DFT results

- SiC2As4 [Pn-3m]: PET-MAD-S 1.6 (machine-learned potential) volume of the conventional unit cell (14 atoms) 812.5 Å³